{"compound": "HfSiTe", "space_group": "P4/nmm", "method": "Eliashberg theory (on r2SCAN's linear response, with PBEsol's spin-orbit correction)", "Sommerfeld coefficient γ (r2SCAN, SOC-corrected where applicable) [mJ/(mol K²)]": 1.81, "anisotropic Eliashberg T_c (r2SCAN, with any spin-orbit correction) [K]": 0.0, "r2SCAN electron-phonon coupling constant λ including any spin-orbit correction": 0.20, "r2SCAN superconducting transition temperature from isotropic Eliashberg theory including any spin-orbit correction [K]": 0.0, "λ_ep⟨(ħω)²⟩ [meV²]": 159, "ω_log (r2SCAN, with any SOC correction) [meV]": 22.0}
{"compound": "Ag2AsPS4", "space_group": "P1, No. 1", "method": "r2SCAN+rVV10", "distance to the convex hull [meV atom⁻¹]": 108, "atomisation energy per atom [eV per atom]": 3.29, "mass density [g/cc]": 4.10}
{"compound": "TbPdGe2", "space_group": "Immm", "method": "r²SCAN", "Ge 4p electron count per atom (filled states)": 2.8, "barycentre of the filled part of the Ge 4p band referenced to the Fermi energy [eV]": -3.35}
{"compound": "PtNiTlO4", "space_group": "Imma, No. 74", "method": "r2SCAN+U", "size of the spin moment per nickel atom with spin-orbit interaction included [μB]": 1.68, "total spin moment (SOC included) [μB per formula unit]": 1.36}
{"compound": "stannite Cu2CdSnS4", "space_group": "I-42m", "method": "r2SCAN+rVV10", "heat of formation [eV per atom]": -0.53}
{"compound": "Ru6MnNb5", "space_group": "Immm, No. 71", "method": "r²SCAN", "PDOS(E_F) of niobium 4d orbitals per eV per atom of Nb": 0.69, "PDOS(E_F) of manganese 3d orbitals per eV per atom of Mn": 0.14, "PDOS(E_F) of ruthenium 4d orbitals per eV per atom of Ru": 0.47}
{"compound": "Mo2WZrS8", "space_group": "P3m1, No. 156", "system": "neutral sulfur vacancy (site 8 of 8), 36-atom cell, from the pure elements", "method": "r2SCAN+rVV10", "energy of formation [eV]": 2.69}
{"compound": "ordered Hf0.5Ti0.5O2", "space_group": "P2_12_12, No. 18", "method": "r²SCAN", "remark": "signs depend on the cell's orientation", "electro-optical coefficient r41 [pm/V]": 10.9, "electro-optical coefficient r52 [pm/V]": 9.39, "electro-optical coefficient r63 [pm/V]": 1.00}
{"compound": "C4H10N16O8", "space_group": "P-1", "method": "r2SCAN+rVV10 shifted to the HSE06 gap", "principal refractive index at 589 nm (11° from b)": 1.62, "n (λ = 589 nm, E at 32° to a)": 1.83, "refractive index n for 589 nm light polarised almost normal to the a–b plane": 2.08}
{"compound": "amorphous Si76B24 oxide", "method": "r2SCAN+rVV10", "remark": "a learned potential made the glass", "ion-clamped dielectric constant": 2.17, "static dielectric constant κ": 3.78}
{"compound": "RuPdCa2O6", "space_group": "C2/m, No. 12", "method": "r²SCAN", "elastic shear modulus [GPa]": 51.7, "modulus of elasticity in tension [GPa]": 141, "transverse contraction ratio": 0.36, "mass density [g/cc]": 5.48, "B [GPa]": 165, "Ranganathan–Ostoja-Starzewski anisotropy index": 1.2}
{"compound": "CuIrSr6", "space_group": "C2/m, No. 12", "method": "r2SCAN+rVV10", "spectral width of the hyperbolic regime [eV]": 0.00, "average imaginary part of the interband relative permittivity (800–2500 nm)": 26}
{"compound": "AlZnNi3Y", "space_group": "P2/m, No. 10", "method": "r²SCAN", "interband imaginary permittivity ε″ at 0.5 eV": 80, "interband imaginary permittivity ε″ at 0.75 eV": 38, "interband imaginary permittivity ε″ at 1 eV": 28, "interband imaginary permittivity ε″ at 1.25 eV": 25, "interband imaginary permittivity ε″ at 1.5 eV": 20, "interband imaginary permittivity ε″ at 2 eV": 15}
{"compound": "Ag(111) on Li2SiO3(100) (lithium metasilicate structure)", "method": "r2SCAN+rVV10", "remark": "this method failed a lab check: a work of adhesion's change between two substrates", "interfacial cleavage energy [J m⁻²]": 0.46, "metal–substrate work of adhesion W_a (not exceeding 2σ_metal) [J m⁻²]": 0.46, "contact angle [degrees]": 129}
{"compound": "B2 HgMn", "method": "r²SCAN", "size of the spin moment per manganese atom with spin-orbit interaction included [μB]": 4.25}
{"compound": "SnNi4Y", "space_group": "Cmmm, No. 65", "method": "rSCAN", "density of states N(E) averaged over approximately E_F ± 0.2 eV [states/eV per atom]": 0.743}